## CsCd(SCN)3 [No. 14]
r2SCAN results
shear modulus of elasticity: 6.6 GPa
elastic modulus: 16.6 GPa
Poisson's ratio (μ): 0.27
D_calc: 2.81 g/cm3
hydrostatic bulk modulus: 11.2 GPa
universal elastic anisotropy index: 1.6

## Cr8Rh [No. 139]
PBEsol+DMFT at 600 K with a fixed double counting results
magnetic-ion contribution to the states at the poorer edge of the DMFT gap (0 if there is no gap or a wide band sets it): 0.00 %

## TiAl/GaN(000-1) Schottky junction
r2SCAN results
interface energy per unit area: -0.64 J m-2

## In7Cr9S24 [Cm]
r2SCAN results
mean atoms-in-molecules (AIM) charge on In: 1.39 e
mean atoms-in-molecules (AIM) charge on Cr: 1.42 e
mean atoms-in-molecules (AIM) charge on S: -0.94 e

## a-Ge25Se75
r2SCAN+rVV10 results
remark: a learned potential made the glass
material density: 4.18 g/cm3

## vertical MoS2/WTeS heterostructure of monolayers
r2SCAN+rVV10 results
binding energy between the layers: 17.8 meV/Å^2
van der Waals gap: 3.37 angstrom
interface dipole: 0.00268 eV

## FeCo4PdPt5Cu [No. 6]
r2SCAN results
DOS within ~0.4 eV of EF: 0.709 states/eV per atom
electron spin polarization in an energy window around EF: -56.56 %
largest on-site spin moment: 3.348 μ_B
enthalpy of mixing ΔH_mix from the Pmm2 end members FeCo4Pt6Cu and FeCo4Pd6Cu: -4.535 meV per atom

## YBiO3 [P3m1], 1 + 1 superlattice
r2SCAN results
electron effective mass: 0.55 m_0

## ScCoRh2C [No. 123]
r2SCAN results
450 nm reflectance: 52 %
550 nm reflectance: 52 %
633 nm reflectance: 52 %
650 nm reflectance: 53 %

## Rh2InSi [No. 63]
r2SCAN results
CIELAB lightness L*: 72
CIELAB a*: 1
CIELAB yellow-blue coordinate b*: 7
C*ab: 7

## orthorhombic Cs2P3(111) covered by cubic SrF2(111)
r2SCAN+rVV10 with HSE06 band edges results
valence band offset of SrF2 with respect to Cs2P3: -6.48 eV
conduction band offset of SrF2 with respect to Cs2P3: 1.21 eV

## LaGaTe2(012) surface [No. 11]
r2SCAN+rVV10 results
E_surf: 0.59 J m-2

## Ca3InGa [No. 63]
r2SCAN results
density of states at the Fermi level: 0.41 per eV per atom

## K(HF)(H2PO4) [No. 14], electron transport
r2SCAN + spin-orbit coupling results
(PF/τ)_max (300 K): 3.0 ×10¹⁰ W/(m K² s)
(PF/τ)_max (600 K): 8.5 ×10¹⁰ W/(m K² s)
(PF/τ)_max (900 K): 16 ×10¹⁰ W/(m K² s)

## ZnS [P3m1], Al on Zn's site, site 1b at 1/3 2/3 0.38, in the growth that favours it most
r2SCAN with HSE06 band edges results
formation energy at the VBM for charge state +1: -2.02 eV
formation energy at the VBM for charge state 0: 1.33 eV
formation energy at the VBM for charge state -1: 5.17 eV

## P4/mmm TiAl(110) on C2/c Li3TaO4(010)
r2SCAN+rVV10 results
closest atomic contact across the interface: 1.94 angstrom
interface dipole: 1.58 eV

## scheelite-type SrMoO4 [I41/a], (101) surface, ending in O over O, Mo and O
r2SCAN results
out-of-plane displacement of outer oxygen atoms (positive away from the slab centre): -0.12 angstrom

## Cs5SbS4F2 [Amm2]
r2SCAN+rVV10 results
nearest-neighbour bond length d(Sb–S): 2.34 angstrom
nearest-neighbour bond length d(Cs–F): 2.81 angstrom

## AgSb2Se4 [No. 12]
r2SCAN+rVV10 results
unscreened Drude ħω_p: 2.88 eV
smallest eigenvalue of the unscreened plasma frequency tensor: 2.21 eV
lowest bulk plasmon energy: 15.94 eV
percentage of solar radiation absorbed by an opaque slab: 59 %
fraction of daylight transmitted by a 10-nm-thick film: 25 %
hyperbolic window width: 0.00 eV

## La2Rh6Sb [No. 12]
r2SCAN results
real relative permittivity (n² − k²) at 633 nm: -7.2
imaginary part of the relative permittivity at 633 nm: 21

## Rh2VTe6 [No. 12]
HSE06 results
calculated bandgap energy: 0.00 eV

## manganese orthosilicate olivine
r2SCAN+U results
bulk modulus B: 129 GPa
expt.: bulk modulus 128 GPa (olivine, single crystal, 298 K, adiabatic)

## RbPdTl [P21/m]
r2SCAN results
electronic density of states N(EF) with SO coupling: 0.31 per eV per atom

## CuPt-ordered GaAs0.5P0.5 [No. 160]
r2SCAN results
ωLO,max: 378 1/cm

## SrMgCdP2 [No. 8]
PBEsol results
mean atomic volume: 22.9 Å^3/atom

## amorphous Si84P11B5 oxide
r2SCAN with HSE06's shift results
remark: a learned potential made the glass
calculated band gap energy by the Tauc method: 7.966 eV
index of refraction at 633 nm: 1.457

## RaPb2(CO3)2F2 [No. 166]
r2SCAN shifted to the HSE06 gap + spin-orbit coupling results
static refractive index n(0): 1.93
high-frequency dielectric constant: 3.73
index of refraction at 589 nm: 1.98
birefringence Δn at long wavelengths: 0.196
birefringence Δn at 589 nm: 0.220
Abbe number Vd: 28

## HfTe [P-6m2], at 2 GPa
PBEsol results
DOS within ~0.2 eV of EF: 0.119 states/eV per atom

## Cs2Na3LiF6 [C2]
PBEsol results
remark: without LO-TO splitting
highest optical phonon frequency at Γ: 386 1/cm

## Fe9Co7 [Pm-3m]
r2SCAN results
remark: without LO-TO splitting
highest optical phonon frequency at Γ: 319 1/cm

## BaSr2O3 [No. 164], Cl-for-O substitution (Cl_{O}), Wyckoff position 1b at (0, 0, 0.5)
HSE06 results
remark: further charges may be stable
trap level Et − Ev (+1/0): 4.14 eV
trap depth Ec − Et (+1/0): 0.01 eV

## Sb2AsTe [No. 166]
HSE06 results
mean atomic volume: 27.2 Å^3/atom